Simulation summary

According to PBEsol, SnGe4Te4Se (R3m) (temperature: 300) has a lattice thermal conductivity κ$_{l}$ parallel to c at T = 300 K from Boltzmann transport calculations with the PBEsol functional of 1.95 W m⁻¹ K⁻¹.
According to PBEsol, B3 magnesium selenide (temperature: 300) has a lattice thermal conductivity κ$_{l}$ parallel to c at T = 300 K from Boltzmann transport calculations with the PBEsol functional of 18.25 W m⁻¹ K⁻¹.